First-principles data

Calculations on Na4Li5(BO3)3 in C2/c with r2SCAN yield a bulk elastic modulus of 70 GPa.
With PBEsol, we obtain for La4AsP2Se in P2/m a formation energy per atom of -1.73 eV/atom.
Calculations on ordered Cd0.25Zn0.75O in P3m1 with r2SCAN+SOC (remark: The undoped crystal's own electrons and holes change the coefficient by 10 μV/K or more up to 10¹⁸ per cm³ at 600 K and up to 10¹⁹ at 900 K, and the second set's often at heavier doping and lower temperature too. Those values, of which some even have their sign reversed, hang on the gap, and on giving electrons and holes the same relaxation time. r2SCAN usually makes a gap too narrow. HSE06 gives these bands a gap of 1.70 eV) yield an intrinsic Seebeck coefficient at 600 K of -416 μV/K and an intrinsic Seebeck coefficient at 900 K of -280 μV/K.
Calculations on positive charge carriers (holes) in germanium monoxide in Pca21 with r2SCAN+SOC yield a peak relaxation-time-normalized power factor at 300 K of 5.2 ×10¹⁰ W/(m K² s), a peak relaxation-time-normalized power factor at 600 K of 14 ×10¹⁰ W/(m K² s) and a peak relaxation-time-normalized power factor at 900 K of 24 ×10¹⁰ W/(m K² s).